Computed values

ordered Rb0.5Li0.5TaO3 (Pmm2); PBEsol; volume of the unit cell 127.3 Å³; number of atoms in the cell 10; volume per atom 12.73 Å³
MgLa2CoCu (P4/mmm); PBEsol; volume of the conventional unit cell (5 atoms) 125.5 Å³